| Compound | Symmetry | Case | Method | 50% thermal conductivity accumulation frequency at 100 nm grain size [cm^-1] | 90% thermal conductivity accumulation frequency at 100 nm grain size [cm^-1] |
|---|---|---|---|---|---|
| rhombohedral Mg2CrV3O8 | R-3, No. 148 | for T = 600 K | r²SCAN+U | 114 | 290 |
| rhombohedral FeIn(BO3)2 | R-3, No. 148 | for T = 600 K | r²SCAN+U | 110 | 290 |
| trigonal ordered MoTe1.5Se0.5 | P3m1, No. 156 | for T = 600 K | r²SCAN+rVV10 | 64 | 110 |
| orthorhombic scandium orthoarsenate | Cmcm, No. 63 | for T = 600 K | r²SCAN | 100 | 309 |
| orthorhombic RbPd2F5 | Imma, No. 74 | for T = 300 K | r²SCAN | 67 | 316 |
| elpasolite Cs2KCrF6 | - | for T = 300 K | r²SCAN+U | 44 | 166 |
| orthorhombic CsTbCdTe3 | Cmcm, No. 63 | for T = 300 K | r²SCAN+rVV10 | 33 | 86 |
| LiAlSi2O6 | C2/c | at 300 K | r²SCAN | 119 | 488 |